With r2SCAN+rVV10, we obtain for potassium azide (KN₃) in R-3m a cell volume V (hexagonal axes) of 192.5 Å³, a number of formula units Z of 3 and a volume per atom of 16.04 Å³.

Calculations on Li₂FeO₃ in C2/m with r2SCAN+U yield a cell volume V of 203.8 Å³ and a number of atoms in the cell of 24.

With DFT (r2SCAN), we obtain for KCuMn₃Se₄ in Cmme a cell volume V of 949.7 Å³ and a number of atoms in the cell of 36.

With PBE+rVV10L, we obtain for cubic boron nitride a cell volume V (8 atoms) of 47.47 Å³ and a volume per atom of 5.933 Å³.